pyrochlore Gd2Ru2O7(111) surface
functional: r2SCAN meta-GGA
remark: may be polar
E_surf: 1.2 J/m2

orthorhombic MgZnO2(010) surface (Pmc21, orthorhombic), d_slab = 5.6 Å
functional: PET-OMat-S+D3(BJ) (machine-learned potential)
E_surf: 1.5 J/m2

tetragonal Ba2Y2Bi2S(100) surface (I4/mmm, tetragonal), d_slab = 5.2 Å
functional: PET-OMat-S (machine-learned potential)
E_surf: 0.4 J/m2

monoclinic SrAgBiSe3(010) surface (P21/m, monoclinic), d_slab = 4.2 Å
functional: rev-vdW-DF2
remark: doubtful: it includes the strain energy of another functional's geometry
E_surf: 0.5 J/m2

Mn3Co (I4/mmm), (114) surface, ending in Mn3Co over Mn3Co
functional: r2SCAN meta-GGA
E_surf: 2.0 J/m2

tetragonal SrScAs(100) surface (P4/nmm, tetragonal), d_slab = 6.4 Å
functional: PET-OMat-S (machine-learned potential)
E_surf: 0.7 J/m2

Ti2PdZn (I4/mmm), (100) surface, 3.8 Å film
functional: r2SCAN meta-GGA
E_surf: 1.7 J/m2

trigonal InAl3As2Sb2(11-20) surface (P3m1, trigonal), d_slab = 10.6 Å
functional: optB88-vdW
remark: doubtful: it includes the strain energy of another functional's geometry
E_surf: 0.5 J/m2